DFT results

crystal	symmetry	system	theory	remark	result
CoCuS2Se2	P21/c, no. 14	-	r²SCAN	-	shear modulus 49 GPa; elastic modulus (E) 125 GPa
Co3CuHf4	Pmm2, no. 25	-	r²SCAN	-	distance between the nearest hafnium and cobalt atoms 2.56 Å; distance between the nearest cobalt and copper atoms 2.59 Å
Mg3O4Zn	P4/nmm, no. 129	-1.5% isotropic strain within the (001) plane	GGA-PBEsol	-	strain energy 4.498 meV atom⁻¹; ⟨σ_∥⟩ (tension positive) -5.193 GPa
C24H24N6O8S2Zn	P-1	-	r2SCAN+rVV10	-	main component V_zz of the EFG tensor at Zn -3.21 ×10²¹ V/m²; EFG asymmetry (Zn) 0.83; Zn quadrupolar coupling magnitude 9.46 MHz; highest nuclear quadrupole resonance frequency of zinc 2.57 MHz; main component V_zz of the EFG tensor at S -2.40 ×10²¹ V/m²; EFG asymmetry (S) 0.68
BiTe4Y5	Immm, no. 71	-	r2SCAN+rVV10	-	colour parameter L* 52; a* (CIELAB colour) -1; CIELAB b* -8; CIE 1976 a,b chroma 8
Al4In3Sb7	R3m, no. 160	-	PET-OMAD-S (machine-learned potential)	-	ΔE_f -0.09 eV atom⁻¹
MnRhGe	P-62m	-	r²SCAN	-	ΔE_f -0.53 eV atom⁻¹
cubic vanadium nitride	-	Au as a dilute alloying solute	r²SCAN	it replaces N; with a chemical potential of -1.58 eV for the replaced atom	dissolution energy from the elemental solute 4.96 eV
CuHfNb2	P4/mmm, no. 123	-	MS-PBEl	-	ΔE_f 0.10 eV atom⁻¹
cubic double perovskite barium gadolinium niobate	-	-	r²SCAN	-	highest nuclear quadrupole resonance frequency of oxygen 0.261 MHz
scheelite-type potassium pertechnetate	I41/a, no. 88	-	r²SCAN	-	elastic constant C16 -4.0 GPa
NaLa(SO4)2 (sodium lanthanum sulfate)	P-1, no. 2	one lanthanum and one sodium atom with their lattice sites swapped, charge: 0	r²SCAN	-	defect formation energy E_form of a closely spaced antisite pair 0.68 eV
TeO3	R-3c	-	r²SCAN	-	ion-clamped dielectric constant 4.54; ionic part of the relative permittivity 8.12; refr. index 2.13; birefringence magnitude 0.112; optical reflectivity at photon energies below E_g 0.131; α_e 5.97 Å³ per formula unit
VW2Se4S2	P3m1	-	r2SCAN+rVV10	-	saturation magnetization 0.066 T; degree of spin polarisation at the Fermi energy 22 %
a-Ta0.6B0.4O2.1 on 4H-SiC	-	-	r2SCAN with hybrid band edges	a learned potential made the glass; this method failed a lab check: barrier for electrons	conduction band offset (CBO, the insulator minus the semiconductor) 0.672 eV
La2NiPt3Si4	P-4m2	-	r²SCAN	-	absorption cross section per particle volume (C_abs/V) for a small sphere immersed in water, 400 to 700 nm 19 μm²/μm³; absorption cross section per particle volume (C_abs/V) for a small sphere immersed in water, 700 to 1350 nm 7.7 μm²/μm³
η-CCr3Nb3	-	-	r²SCAN	metallic, and in good metals electrons carry most of the heat	K/μ 1.88; longitudinal wave velocity 7.40 km s⁻¹; shear wave velocity 4.13 km s⁻¹; v_m 4.60 km s⁻¹; Debye temperature 574 K; minimum lattice contribution to the thermal conductivity 1.5 W/(m·K)
(10-10)-oriented Ge2HfRh3 surface	P63/mmc, no. 194	11.0 Å thick layer	GGA-PBEsol	-	surface energy 2.05 J m⁻²
RbGeBr3 (rubidium germanium bromide)	R3m, no. 160	-	r2SCAN+rVV10	-	theoretical E_g of the non-polar reference phase 0.44 eV
Al45V7	C2/m, no. 12	-	r²SCAN	-	elastic constant C44 62.4 GPa; elastic constant C55 78.8 GPa; elastic constant C66 71.8 GPa; elastic constant C15 -1.1 GPa; elastic constant C25 -5.4 GPa; elastic constant C35 -1.4 GPa
AlAuS2	Ibam, no. 72	-	r2SCAN+rVV10 shifted to the HSE06 gap	-	long-wavelength refractive index 2.51; ion-clamped dielectric constant 6.32; n(589 nm) 2.72; zero-frequency electronic birefringence Δn(0) 0.306; birefringence at 589 nm 0.545; direct absorption onset at α = 1 μm⁻¹ 2.48 eV
Ge3MoSr3V2	Pmmn, no. 59	-	r²SCAN	-	ΔE_f -0.37 eV atom⁻¹
CaCeCu2Ge2	P-3m1, no. 164	-	r²SCAN	-	net magnetization 0.00 μB/atom
monolayer MoTe2 on Ta(110)	-	-	r2SCAN+rVV10	-	rigid work of separation 1.578 J m⁻²; interfacial spacing 2.601 Å; contact work function 4.941 eV; ΔE_vac on adding the sheet -0.638 eV
In2SnTe4	I-4, no. 82	-	r2SCAN+rVV10	-	ΔE_hull 94 meV atom⁻¹; cohesive energy (E_coh) 2.97 eV atom⁻¹; crystal density 5.77 g/cm^3; ΔH_f (incl. SOC) -0.281 eV atom⁻¹
Am2O6Pu	P-3m1, no. 164	-	r²SCAN	-	magnetic moment at the Pu site 3.43 μB; magnetic moment at the Am site 4.96 μB
B10FeLa2	Pbam, no. 55	-	r²SCAN	-	per-atom electron population of the occupied La(5d) states 1.8; mean energy of the filled lanthanum 5d states measured from the Fermi level -4.21 eV; per-atom electron population of the occupied La(4f) states 0.2; mean energy of the filled lanthanum 4f states measured from the Fermi level -2.57 eV; per-atom electron population of the occupied Fe(3d) states 6.7; mean energy of the filled iron 3d states measured from the Fermi level -2.33 eV
Ni3C (nickel carbide)	P6322, no. 182	-	r²SCAN	-	ρλ along the worst axis 11.1 ×10⁻¹⁶ Ω m²
AlCu3Zr2	P63/mmc, no. 194	-	r²SCAN	-	magnetic moment at the Zr site 0.64 μB; magnetic moment at the Cu site 0.07 μB
Ba2O6PuYb	C2/m, no. 12	-	r²SCAN	-	ΔE_hull 0.0 meV atom⁻¹; cohesive energy (E_coh) 5.91 eV atom⁻¹; crystal density 8.19 g/cm^3
orthorhombic calcium hafnate	-	oxygen-site vacancy	r2SCAN, against HSE06's band edges	-	donor ionization energy 1.62 eV; distance of the deepest charge transition level from the closer band edge 2.59 eV
interface of barium titanate with strontium stannate, strained to BaTiO3 (001)	-	-	a dielectric-dependent hybrid + spin-orbit coupling	this method failed a lab check: barrier for electrons	conduction band offset (second layer relative to the first layer) 0.338 eV